Simulation summary

Q: What does DFT-PBEsol give for La2NiO2 (I4/mmm)?
A: The conventional cell volume is 194.8 Å³ and the number of atoms in the cell is 10.

Task: estimate the PET-OMat-S (machine-learned potential) result for Ti3Ga4 (Immm).
Answer: unit cell volume (14 atoms) 225.8 Å³ and volume per atom 16.13 Å³

Q: What does PET-OMat-S (machine-learned potential) give for NaAlSiSe4 (I-4)?
A: The unit-cell volume is 383.0 Å³ and the number of formula units Z is 2.

Q: What does DFT-PBEsol give for LaPt2ZnSi (P4/nmm)?
A: The volume of the unit cell is 183.7 Å³ and the number of atoms in the cell is 10.

Q: What does DFT-PBEsol give for Zr3AuZn2 (P4/mmm)?
A: The unit cell volume is 109.9 Å³ and the number of atoms in the cell is 6.

Q: What does HISS give for Ti8N (P42/mnm)?
A: The volume of the conventional unit cell is 280.5 Å³ and the number of atoms in the cell is 18.

Q: What does r²SCAN+U give for rhodochrosite (manganese(II) carbonate)?
A: The cell volume (hexagonal axes, Z = 6) is 310.2 Å³.

Task: estimate the r²SCAN+rVV10 result for Sn3IrF3 (R3m).
Answer: unit cell volume (hexagonal axes) 408.4 Å³ and number of formula units Z 3

Task: estimate the DFT-PBEsol result for Cs2Al2As2S (C2/m).
Answer: unit cell volume (14 atoms) 402.3 Å³

Task: estimate the DFT-PBEsol result for ThNbB4 (P6/mmm).
Answer: cell volume V (Z = 1) 65.16 Å³

Task: estimate the PBE+D3(BJ) result for ZrSnS2Se2 (Pm).
Answer: cell volume 143.6 Å³ and number of formula units Z 1

Task: estimate the PET-OMat-S (machine-learned potential) result for ZrTi2PdSi4 (Pm).
Answer: unit cell volume 125.7 Å³ and number of formula units Z 1

Task: estimate the DFT (LDA) result for CsRbHgGeSe4 (I222).
Answer: unit cell volume 464.3 Å³, number of formula units Z 2 and volume per atom 29.02 Å³

Task: estimate the HSE06+D3 result for RhTeCl (C2/m).
Answer: cell volume (Z = 4) 280.2 Å³ and volume per atom 23.35 Å³

Q: What does r²SCAN+U give for SrLaFe3O7 (Cmm2)?
A: The volume of the unit cell (48 atoms) is 707.0 Å³.

Q: What does r²SCAN+SOC give for BaLaZn3In (P3m1)?
A: The volume of the conventional unit cell is 163.0 Å³ and the number of formula units Z is 1.

Q: What does DFT (r2SCAN) give for GdNi2Ge2 (I4/mmm)?
A: The volume of the conventional unit cell is 161.1 Å³ and the number of formula units Z is 2.

Task: estimate the rev-vdW-DF2 result for Si5C2F12 (P-43m).
Answer: cell volume V 595.5 Å³, number of atoms in the cell 38 and volume per atom 15.67 Å³

Task: estimate the r²SCANh result for Tb3GaO6 (Cmc21).
Answer: volume of the unit cell 534.4 Å³, number of formula units Z 4 and volume per atom 13.36 Å³

Q: What does Tersoff (force field) give for SiO2 (Pccn)?
A: The volume of the unit cell is 353.2 Å³ and the number of formula units Z is 8.

Task: estimate the DFT-PBEsol result for W3Mo4 (C2/m).
Answer: unit-cell volume 217.2 Å³ and number of atoms in the cell 14

Q: What does PBEsol+D3(BJ) give for LiTlS2 (P-4m2)?
A: The volume of the conventional unit cell is 89.19 Å³ and the number of atoms in the cell is 4.

Task: estimate the DFT (r2SCAN) result for Mg2AlSbN4 (Pmn21).
Answer: unit-cell volume 200.6 Å³, number of atoms in the cell 16 and volume per atom 12.54 Å³

Q: What does r²SCAN+rVV10 give for KLiO (Cmce)?
A: The unit cell volume is 373.2 Å³, the number of atoms in the cell is 24 and the volume per atom is 15.55 Å³.